Al1 Ge1 H1 Sr1 (space group P3m1); PBE; volume of the conventional unit cell 78.56 Å³; number of formula units Z 1
Hf1 N2 Nb1 (space group P$\bar{6}$m2); MACE-MPA-0 (machine-learned potential); volume of the conventional unit cell (4 atoms) 45.44 Å³
Ag1 Co1 Cu1 Sn1 (space group F$\bar{4}$3m); PBE; volume of the conventional unit cell 248.0 Å³; number of atoms in the cell 16
Hf1 O7 Ru1 Sr3 (space group I4mm); r2SCAN; volume of the conventional unit cell 334.3 Å³; number of formula units Z 2; volume per atom 13.93 Å³